SevenNet-l3i5 (machine-learned potential) predicts that MnRu$_{5}$ (Amm2) has a cell volume (12 atoms) of 162.9 Å³.

HSE06 predicts that FN$_{6}$Na$_{3}$ (P$\bar{3}$m1) has a cell volume (10 atoms) of 140.3 Å³.

PBE+D3(BJ) gives hexagonal CdH$_{2}$O$_{2}$ a cell volume (5 atoms) of 50.10 Å³.

r2SCAN+U gives Na$_{2}$O$_{7}$W$_{2}$ (Cm) a cell volume of 299.9 Å³ and a number of formula units Z of 2.

PBE predicts that O$_{4}$Rb$_{2}$SiZn (Pc) has a cell volume (Z = 2) of 259.8 Å³ and a volume per atom of 16.24 Å³.

PBEsol predicts that Cu2InScO4 (C2/m) has a cell volume (Z = 2) of 211.1 Å³ and a volume per atom of 13.19 Å³.

B3PW91 predicts that CsPSSe2 (Immm) has a cell volume (20 atoms) of 740.4 Å³ and a volume per atom of 37.02 Å³.

r2SCAN predicts that Al$_{5}$Ga$_{2}$P$_{4}$Sb$_{3}$ (R3m) has a cell volume (hexagonal axes, Z = 3) of 1009 Å³ and a volume per atom of 24.01 Å³.

r2SCAN gives Au$_{4}$InSbSn$_{2}$ (I4/mmm) a cell volume of 368.3 Å³ and a number of formula units Z of 2.

r2SCAN gives Cd$_{2}$SSe (R3m) a cell volume (hexagonal axes) of 650.0 Å³, a number of formula units Z of 6 and a volume per atom of 27.08 Å³.

PET-OMat-S (machine-learned potential) predicts that As$_{3}$Ga$_{2}$In$_{2}$N (R3m) has a cell volume (hexagonal axes, 24 atoms) of 553.9 Å³ and a volume per atom of 23.08 Å³.

r2SCAN predicts that Ce2AuO2 (I4/mmm, No. 139) has a cell volume (Z = 2) of 201.6 Å³.

r2SCAN+D3(BJ) predicts that Al$_{8}$S$_{3}$Se$_{3}$Te$_{2}$ (Cm) has a cell volume of 809.3 Å³ and a number of formula units Z of 2.

r2SCAN+rVV10 predicts that Cl$_{9}$Cu$_{2}$K$_{3}$Pu (C2/m) has a cell volume of 771.0 Å³, a number of formula units Z of 2 and a volume per atom of 25.70 Å³.

HSEsol gives Si$_{4}$Sn (C2/m) a cell volume (20 atoms) of 444.9 Å³.

r2SCAN gives Fe$_{3}$W (P4/mmm) a cell volume of 50.24 Å³ and a number of atoms in the cell of 4.

r2SCAN+rVV10 predicts that AuCl$_{2}$Rb (I$\bar{4}$2m) has a cell volume of 462.1 Å³ and a number of formula units Z of 4.

r2SCAN predicts that Ba$_{4}$Se$_{3}$ (R$\bar{3}$m) has a cell volume (hexagonal axes) of 884.0 Å³ and a number of atoms in the cell of 21.

r2SCAN gives CoCuSb (F$\bar{4}$3m) a cell volume (12 atoms) of 199.9 Å³.

rev-vdW-DF2 gives CCdN$_{2}$ (R$\bar{3}$m) a cell volume (hexagonal axes) of 160.7 Å³ and a number of formula units Z of 3.

r2SCAN+rVV10 gives Cu2Ga2Te3Se (C2) a cell volume of 407.8 Å³ and a number of formula units Z of 2.

PBEsol predicts that BrClSr (R$\bar{3}$m) has a cell volume (hexagonal axes) of 540.5 Å³ and a number of formula units Z of 6.

PBEsol predicts that NaAuTe (P63/mmc) has a cell volume of 156.8 Å³ and a number of atoms in the cell of 6.

r2SCAN gives HgIn2S4 (I-4) a cell volume of 366.5 Å³ and a number of formula units Z of 2.